Calculated properties

| Formula | Space group | Theory | Result |
|---|---|---|---|
| alpha-quartz SiO$_{2}$ | P3$_{2}$21 | r2SCAN | unit-cell volume 113.6 Å³; number of atoms in the cell 9 |
| SnPtCa$_{2}$ | F$\bar{4}$3m | PBE | unit-cell volume (Z = 4) 356.6 Å³ |
| RuZr$_{6}$S | P$\bar{1}$ | PET-OMat-S (machine-learned potential) | unit-cell volume (8 atoms) 169.2 Å³ |
| InCuNi | P3m1 | PW91 | unit-cell volume 46.49 Å³; number of formula units Z 1 |
| RuMnTi$_{2}$ | Fm$\bar{3}$m | r2SCAN | unit-cell volume 223.8 Å³; number of atoms in the cell 16; volume per atom 13.99 Å³ |
| AuK$_{5}$Sb$_{2}$ | R$\bar{3}$m | PBEsol | unit-cell volume (hexagonal axes) 860.9 Å³; number of formula units Z 3 |
| W$_{2}$V$_{5}$Ta | I4/mmm | HISS | unit-cell volume (16 atoms) 227.8 Å³ |
| In$_{2}$ScGaN$_{4}$ | Cmmm | PET-OMat-S (machine-learned potential) | unit-cell volume (16 atoms) 191.0 Å³ |
| LiHg2TlSe4 | I-42m | HISS | unit-cell volume 444.6 Å³; number of atoms in the cell 16 |
| BiSb$_{6}$ | C2/m | LDA | unit-cell volume (14 atoms) 406.0 Å³ |
| AlZnBSe$_{4}$ | I$\bar{4}$ | OFR2 | unit-cell volume (14 atoms) 302.0 Å³; volume per atom 21.57 Å³ |
| Al$_{2}$Ni$_{2}$TaTiSi$_{2}$ | Pmm2 | HSE12 | unit-cell volume (8 atoms) 110.4 Å³ |
| BeSeO$_{4}$ | I$\bar{4}$ | MACE-MPA-0 (machine-learned potential) | unit-cell volume (Z = 2) 163.5 Å³; volume per atom 13.63 Å³ |
| C$_{10}$H$_{8}$N$_{2}$ | P2$_{1}$/c | r²SCAN+rVV10+SOC | unit-cell volume 402.8 Å³; number of formula units Z 2 |
| MgZn2-type Os$_{2}$Sc | - | r²SCAN+D4 | unit-cell volume (Z = 4) 197.0 Å³; volume per atom 16.42 Å³ |
| WCl3 | R-3 | r²SCAN+U+rVV10 | unit-cell volume (hexagonal axes, Z = 6) 575.3 Å³ |
| Ca3LaZn4 | P4/mmm | r2SCAN | unit-cell volume 199.7 Å³; number of formula units Z 1 |
| B$_{4}$P$_{2}$AsSb | P3m1 | r2SCAN | unit-cell volume (8 atoms) 109.9 Å³ |
| CaZnAsN3 | Cc | HSE06 | unit-cell volume 314.4 Å³; number of atoms in the cell 24 |
| Ba$_{3}$TeO$_{4}$Br$_{2}$ | Amm2 | r²SCAN+rVV10 | unit-cell volume (Z = 2) 470.6 Å³ |
| Ag$_{2}$GeS$_{3}$ | Cmc2$_{1}$ | r²SCAN+D3 | unit-cell volume 525.8 Å³; number of atoms in the cell 24 |
| FeCo2Ge2 | Pmma | r2SCAN | unit-cell volume (10 atoms) 126.3 Å³ |
| MoY$_{6}$O$_{12}$ | R$\bar{3}$ | PBEsol | unit-cell volume (hexagonal axes, 57 atoms) 754.2 Å³ |
| VAlGe | P4/nmm | BLYP | unit-cell volume (6 atoms) 99.42 Å³ |